[DFT-HSE06] amorphous ZrO₂, Alᵢ (remark: this method missed its lab check; a learned potential made the glass; only 2 of 6 sites gave a value): standard deviation over sites of the vertical charge transition level above the VBM, charge +2 to +3 = 0.57 eV